## c-boron nitride, Si(B)–O(N) complex
r²SCAN results
metastable transition level above valence band (+2/+1): 3.68 eV
metastable transition level above valence band (+1/0): 3.12 eV

## Zr3MnGa3Ge2 [P-62m]
r²SCAN results
formation energy: -0.51 eV/atom

## Ge4SnSSe4 [R3m]
GGA-PBEsol results
lowest optical phonon at the zone centre (negative if imaginary): 45.60 cm⁻¹

## Cs2CoFeS4 [Fddd]
r2SCAN+rVV10 results
theoretical whole band gap of the insulating spin: 1.51 eV

## BiOSe [I4/mmm, No. 139]
HSE06 + spin-orbit coupling results
undoped conductivity over relaxation time (a, 600 K): 0.0065 ×10¹⁸ per Ω m s
undoped conductivity over relaxation time (a, 900 K): 0.19 ×10¹⁸ per Ω m s
undoped conductivity over relaxation time (c, 600 K): 0.0016 ×10¹⁸ per Ω m s
undoped conductivity over relaxation time (c, 900 K): 0.054 ×10¹⁸ per Ω m s

## TaNb14Rh [P4/mmm]
r²SCAN results
elastic constant (C11): 284 GPa
elastic constant (C12): 136 GPa
elastic constant (C13): 135 GPa
elastic constant (C33): 286 GPa
elastic constant (C44): 36.5 GPa
elastic constant (C66): 36.0 GPa

## MoV2O8 [Cmm2, No. 35], uniaxial strain ∥ [010]: -1.5%
HSE06 results
theoretical smallest direct gap: 2.708 eV

## Ir2CaSi2 [I4/mmm, No. 139]
r²SCAN results
bulk modulus: 152 GPa

## C8H8ClNO2 [P2_1, No. 4]
r2SCAN+rVV10 shifted to the HSE06 gap results
onset of direct absorption at 1 per μm: 3.59 eV
theoretical onset above band gap: 0.19 eV
onset of direct absorption at 10 per μm: 3.60 eV
direct absorption at 589 nm: 0.00 per μm
efficiency of an ideal solar cell 0.5 μm thick by direct absorption: 0.8 %

## CdAg2Se4 [I4_1/a, No. 88], under an applied pressure of 8 GPa
GGA-PBEsol results
volume: 19.7 Å³/atom

## In0.5Al0.5As0.875P0.125/AlPSb (Sb fraction 0.5625) interface on a (001) InP substrate
HSE06 + spin-orbit coupling results
hole barrier from the first layer into the second: -0.270 eV
theoretical first layer's gap: 1.506 eV
theoretical second layer's gap: 1.367 eV

## V3BaO8 [P-1, No. 2]
r2SCAN+U results
rms displacement along one axis at 298 K (Ba): 0.124 Å
rms displacement along one axis at 298 K (V): 0.085 Å
rms displacement along one axis at 298 K (O): 0.108 Å

## TiCaGe2O7 [C2, No. 5]
HSE06 results
lattice constant a: 6.865 Å
lattice constant b: 8.464 Å
lattice constant c: 4.777 Å
density: 4.204 g/cm³
mean distance to the nearest neighbour: 1.802 Å
β of the conventional cell: 100.7 °

## Ti3GeO8 [C222]
r²SCAN results
specific heat at 300 K: 0.636 J/(g K)

## Nb3TiSi2Sn2 [P-3m1, No. 164], P-3m1 atomic arrangement with 20% mixed pairs
HSE06 results
remark: doubtful: it includes the strain energy of another functional's geometry
energy relative to the P3m1 order: 0.734 meV/atom

## Pt3RuY2Si4 [P-4m2, No. 115]
r²SCAN results
theoretical band gap with spin-orbit coupling: 0.00 eV

## ScYSe2 [R-3m, No. 166]
r²SCAN results
states at the Fermi level per eV per atom of its element (Y 4d): 0.74
states at the Fermi level per eV per atom of its element (Sc 3d): 1.16
states at the Fermi level per eV per atom of its element (Se 4p): 0.072

## VNbTi2O8F2 [Cm, No. 8]
PET-OMAD-S (machine-learned potential) results
volume: 15.0 Å³/atom

## PrCo3Cu2 [P6/mmm], double counting: fixed, kelvin: 600
PBEsol+DMFT at 600 K with a fixed double counting results
remark: 4f levels left out; 4f moments left out
magnetic ions' share of the states at the poorer edge of the gap by DMFT, taken as 0 if there is no gap or a wide band sets it: 0.00 %
mean lasting moment of the Co atoms by DMFT: 0.90 μB

## ordered W0.5Mo0.5O3 [Amm2, No. 38], point defect V(Mo), growth conditions giving the lowest defect formation energy
r2SCAN with HSE06 band edges results
remark: From another starting structure this defect rearranged the whole cell, so a lower form exists, its energies are upper limits, and its levels may be wrong
formation energy with Fermi level at valence band top (charge +1): 5.41 eV
formation energy with Fermi level at valence band top (charge -1): 8.38 eV
formation energy with Fermi level at valence band top (charge -2): 9.87 eV
formation energy with Fermi level at valence band top (charge -5): 18.06 eV
formation energy with Fermi level at valence band top (charge -6): 19.78 eV

## Cr3N2 [R-3c]
r²SCAN results
log moment slope with log volume: 1.61
hydrostatic bulk modulus: 181 GPa

## Al2MgSiN4 [I-42m, No. 121]
r²SCAN results
rms displacement at 298 K (N, c): 0.061 Å
rms displacement at 298 K (N, perpendicular to c): 0.059 Å

## Sn2Ta2S7Se [P3m1, No. 156]
r2SCAN+rVV10 results
density: 5.781 g/cm³
mean distance to the nearest neighbour: 2.526 Å
lattice constant a: 3.533 Å
lattice constant c: 23.99 Å
mean distance from the Ta site to its 6 nearest neighbours: 2.525 Å

## VPdSe2 [C2/m, No. 12]
r²SCAN results
volume: 18.1 Å³/atom

## NiFeZr4 [I422, No. 97]
PET-OMat-S (machine-learned potential) results
volume: 18.6 Å³/atom

## PdIrRh6 [C2/m, No. 12]
r²SCAN results
plasma frequency: 6.65 eV
rms Fermi velocity: 4.45 ×10⁵ m/s
resistivity times mean free path: 5.38 ×10⁻¹⁶ Ω m²
lowest plasma frequency: 6.29 eV
highest plasma frequency: 7.28 eV
resistivity times mean free path along best axis: 4.68 ×10⁻¹⁶ Ω m²

## Rh3Cr [Pm-3m, No. 221], point defect Mo(Cr), 1 out of 8
HSE06 results
density of states within about 0.4 eV of the Fermi level: 0.738 states/eV per atom
spin polarisation near the Fermi level: 22.77 %
net spin moment of the cell: 14.72 μB
largest spin moment on one atom: 3.332 μB

## wurtzite beryllium sulfide [P6_3mc, No. 186], +1.5% biaxial (11-20) strain at constant perpendicular cell length
GGA-PBEsol results
lowest optical phonon at the zone centre (negative if imaginary): 158.0 cm⁻¹

## CaGe3Se4 [Pm, No. 6]
r²SCAN results
field gradient Vzz (Ca): 1.14 ×10²¹ V/m²
field gradient's asymmetry (Ca): 0.82
quadrupole coupling size (Ca): 1.13 MHz
highest NQR line (Ca): 0.224 MHz

## IrBaGe3 [I4mm, No. 107]
r²SCAN results
volume: 21.3 Å³/atom

## ScZn deposited on AlN(0001)
r²SCAN results
interface energy: 1.33 J/m²

## NiSiF6 [R-3]
r2SCAN+U results
highest phonon frequency: 854 cm-1
highest longitudinal phonon frequency at gamma: 851 cm-1
mean phonon frequency: 380 cm-1
Debye temperature of the mean phonon frequency: 730 K
widest phonon gap: 97 cm-1
zero point energy: 70.7 meV/atom